First-principles data

| Compound | Symmetry | Theory | Density [g/cm³] | Energy above competing phases [meV/atom] | Cohesive energy [eV/atom] | observed |
|---|---|---|---|---|---|---|
| 6H-SiC | P6_3mc | DFT (r2SCAN) | 3.22 | -294 | 6.44 | density 3.21 g/cm³ (6H, calculated from cell, X-ray), cohesive energy 6.34 eV per atom (6H) |